Calculated properties

With r²SCAN+rVV10, we obtain for TlLaSnCl6 (space group P-31c) a distance to the convex hull of 105 meV/atom, a cohesive energy E_c of 3.85 eV/atom, a D_calc of 3.72 g cm⁻³ and a ΔH_f (incl. SOC) of -1.838 eV/atom.

Calculations on K₃TaSeTe₃ (space group R3m) (uniaxial strain ε = +0.5% along [0001]) with MACE-MPA-0 (machine-learned potential) yield a V/N of 39.8 Å³/atom.

With r²SCAN+rVV10 with HSE06 band edges, we obtain for a bismuth-on-actinium antisite (BiAc) in rubidium actinium bismuth sulfide (Rb₃Ac₂BiS₆) (space group C2/m) (remark: further charges may be stable) a zero-phonon transition energy for hole capture by the q = -4 defect of 2.72 eV, a relaxation energy for hole capture in charge state -4 of 0.61 eV, a ⟨ħω⟩ (h⁺ capture, initial q = -4) of 20 meV, a Huang–Rhys factor (lower bound) for hole capture in the -4 charge state of 30.1, a classical activation energy for non-radiative capture of a hole by the defect with charge -4 of 1.85 eV and an emission peak energy for radiative hole capture in charge state -4 of 2.12 eV.

Calculations on barium lanthanum zinc sulfide (BaLa₂ZnS₅) (space group I4/mcm) with r2SCAN meta-GGA yield a m*_DOS (electrons) of 0.60 m₀, an electron effective density of states (Nc) at 300 K of 1.2e+19 cm^-3, an E_CB2 − E_CB1 of 0.82 eV, an effective mass of a hole (m*_h) of 0.84 m₀, a valence band DOS mass of 1.0 m₀ and an effective density of states for holes at T = 300 K of 2.6e+19 cm^-3.

With MACE-MPA-0 (machine-learned potential), we obtain for La₄Zn₄Ge₂InSn (space group Imm2) a formation energy per atom of -0.61 eV/atom.

Calculations on the Ir-Cr-Al compound Ir₂CrAl (space group P4/mmm) with r2SCAN meta-GGA yield an electronic DOS at the Fermi energy of 0.32 per eV per atom.

Calculations on YBO₃ (space group Cmcm) with r2SCAN meta-GGA yield a root mean square displacement (RMSD) of O along the crystallographic a axis at 298 K of 0.071 Å, a root-mean-square displacement of oxygen atoms along b at 298 K of 0.071 Å and an rms displacement of O along c at 298 K of 0.067 Å.

Calculations on B₇NSb₆ (space group I4̄m2) with r2SCAN meta-GGA yield a V/N of 16.3 Å³/atom.

With r²SCAN+rVV10, we obtain for cesium gallium telluride (CsGaTe₂) (space group I4̄2d) a magnetic moment per atom of 0.00 Bohr magnetons per atom.

Calculations on wurtz-stannite Cu₂ZnSiS₄ with HLE17 yield a theoretical bandgap energy of 2.25 eV. In experiments on it, the band gap is 3.04 eV (orthorhombic, wurtzite-derived).

Calculations on lanthanum nickel gold carbide (La₂NiAuC) (space group P4/mmm) with r2SCAN meta-GGA yield a Ni–C nearest-neighbor distance of 1.83 Å, a La–C nearest-neighbor distance of 2.69 Å and a La–Au nearest-neighbor distance of 3.25 Å.

With r2SCAN meta-GGA, we obtain for Ti₄RhC₂S (space group P6̄m2) a Ti 3d PDOS at E_F (states/eV/Ti atom) of 0.36, a Rh 4d PDOS at E_F (states/eV/Rh atom) of 0.40, a C 2p PDOS at E_F (states/eV/C atom) of 0.035 and a S 3p PDOS at E_F (states/eV/S atom) of 0.023.

With r²SCAN+rVV10, we obtain for calcium cerium silver chloride (CaCeAg₂Cl₈) (space group P2/m) a formation energy per atom of -1.85 eV/atom.

With r²SCAN+rVV10, we obtain for K₃CmBr₆ (space group P2₁/c) a distance to the convex hull of 31 meV/atom, a cohesive energy E_c of 3.60 eV/atom, a D_calc of 3.98 g cm⁻³, a M_tot of 7 μB per formula unit and a ΔH_f (incl. SOC) of -2.010 eV/atom.

Calculations on francium rubidium scandium iodide (Fr₂RbScI₆) (space group Fm3̄m) with r²SCAN+rVV10 yield an electron band mass of 2.60 m₀.

Calculations on cesium rubidium niobium iodide (CsRbNbI₆) (space group C2) with r²SCAN+rVV10 yield an effective density of states for holes at T = 300 K of 2.6e+20 cm^-3, a valence-band separation E_v1 − E_v2 within the VBM spin channel of 0.65 eV and a ΔE to VB top of opposite spin of 0.68 eV.

Calculations on ordered Sn₃AsSe₁.₅S₀.₅ (space group C2/m) with r²SCAN+rVV10 yield an average imaginary part of the interband relative permittivity (800–2500 nm) of 15.

Calculations on CoP₂O₆ (space group C2/c) with r²SCAN+U yield a magnetization of 0.16 T.

With r²SCAN+rVV10 with HSE06 band edges, we obtain for Au (001) on top of monoclinic tungsten trioxide-structured WO₃ (001) an n-SBH of 0.42 eV.

Calculations on the Ca-Ga-Al compound Ca₈GaAl₂ (space group C2/m) with r2SCAN meta-GGA (remark: metallic, and in good metals electrons carry most of the heat) yield a Pugh ratio (K/G) of 1.42, a longitudinal wave speed c_L of 5.05 km/s, a transverse speed of sound of 3.05 km/s, an average speed of sound of 3.37 km/s, a Debye temperature (Θ_D) of 316 K and a theoretical minimum κ_L of 0.62 W/mK.

With MACE-MPA-0+D3(BJ) (machine-learned potential), we obtain for AsSBr (space group P2₁/m) a lowest Γ-point phonon frequency excluding acoustic modes (imaginary reported as negative) of 20.09 1/cm.

With r2SCAN meta-GGA, we obtain for the W-Co-Pt compound WCoPt₂ (space group I4/mmm) a ρλ figure of merit along the worst transport axis of 18.2 ×10⁻¹⁶ Ω m².

Calculations on lanthanum rhodium phosphide (La₂Rh₄P₃) (space group I4̄m2) with r2SCAN meta-GGA yield an ε_2 at 3 eV excluding the intraband (Drude) term of 13 and an ε_2 at 5 eV excluding the intraband (Drude) term of 9.7.

Calculations on SrNb(PO4)2 (space group C2/m) with r2SCAN meta-GGA yield a formation energy per atom of -2.79 eV/atom.